intermetallic Mg3Zn (Cmcm, No. 63) was studied in r²SCAN, where its ρλ product along the least favorable axis equals 14.1 ×10⁻¹⁶ Ω m².

the rhodium zinc boride Rh2ZnB (R3m, No. 160) was studied in r²SCAN, where its ρλ product along the least favorable axis equals 11.2 ×10⁻¹⁶ Ω m².

the cerium platinum aluminum silicide CePt2AlSi (P4/nmm, No. 129) was studied in r²SCAN, where its ρλ product along the least favorable axis equals 28.7 ×10⁻¹⁶ Ω m².

intermetallic ScCu4Ga2 (R-3m, No. 166) was studied in r²SCAN, where its ρλ product along the least favorable axis equals 13.5 ×10⁻¹⁶ Ω m².

Within r²SCAN, intermetallic Y2Ni (C2/m, No. 12) is found to have a ρλ product along the least favorable axis of 37.1 ×10⁻¹⁶ Ω m² and a spin polarization of the current of 8 %.

Within r²SCAN, ScTa4C5 (R-3m) is found to have a ρλ product along the least favorable axis of 15.0 ×10⁻¹⁶ Ω m².

intermetallic Y2PdPtAl4 (Amm2, No. 38) was studied in r²SCAN, where its ρλ product along the least favorable axis equals 33.2 ×10⁻¹⁶ Ω m².

Within r2SCAN+rVV10, the potassium chromium neptunium telluride K2CrNpTe4 (P2/m, No. 10) is found to have a ρλ product along the least favorable axis of 331 ×10⁻¹⁶ Ω m² and a spin polarization of the current of 100 %.

Within r²SCAN, intermetallic Hf2PdAg3 (P4mm, No. 99) is found to have a ρλ product along the least favorable axis of 85.6 ×10⁻¹⁶ Ω m².

Within r²SCAN, Sc5CS5 (C2/m, No. 12) is found to have a ρλ product along the least favorable axis of 38.1 ×10⁻¹⁶ Ω m².

Within r²SCAN, WMoNi2 (Pm) is found to have a ρλ product along the least favorable axis of 13.1 ×10⁻¹⁶ Ω m².

HfPt2Zn2 (Fddd) was studied in r²SCAN, where its ρλ product along the least favorable axis equals 62.7 ×10⁻¹⁶ Ω m².

Y2CrMnSi2C (Cm, No. 8) was studied in r²SCAN, where its ρλ product along the least favorable axis equals 217 ×10⁻¹⁶ Ω m² and its spin polarization of the current equals 1 %.

Within r²SCAN, intermetallic Ca2Au3ZnGa4 (P-4m2, No. 115) is found to have a ρλ product along the least favorable axis of 15.9 ×10⁻¹⁶ Ω m².

Within r²SCAN, intermetallic Ba7Al13 (P-3m1, No. 164) is found to have a ρλ product along the least favorable axis of 86.6 ×10⁻¹⁶ Ω m².

Within r²SCAN, Hf2Au6In (C2/m) is found to have a ρλ product along the least favorable axis of 34.2 ×10⁻¹⁶ Ω m².

Cu2Au2In (C2/m) was studied in r²SCAN, where its ρλ product along the least favorable axis equals 9.24 ×10⁻¹⁶ Ω m².

the protactinium palladium silicide PaPdSi (P3m1, No. 156) was studied in r²SCAN, where its ρλ product along the least favorable axis equals 29.5 ×10⁻¹⁶ Ω m².

Within r²SCAN, intermetallic Pd2Cu3Zn4 (C2/m, No. 12) is found to have a ρλ product along the least favorable axis of 11.8 ×10⁻¹⁶ Ω m².

Within r²SCAN, the yttrium rhodium antimonide Y5Rh2Sb (I4/mcm, No. 140) is found to have a ρλ product along the least favorable axis of 26.0 ×10⁻¹⁶ Ω m².

intermetallic BaAuZn2Sn (I4mm, No. 107) was studied in r²SCAN, where its ρλ product along the least favorable axis equals 18.6 ×10⁻¹⁶ Ω m².

intermetallic CaY3Mg2 (P4/mmm, No. 123) was studied in r²SCAN, where its ρλ product along the least favorable axis equals 34.8 ×10⁻¹⁶ Ω m².

the scandium zirconium titanium oxide ScZr2TiO (P4/mmm, No. 123) was studied in r²SCAN, where its ρλ product along the least favorable axis equals 24.2 ×10⁻¹⁶ Ω m².

Cu8Au2Si (C2/m) was studied in r²SCAN, where its ρλ product along the least favorable axis equals 10.3 ×10⁻¹⁶ Ω m².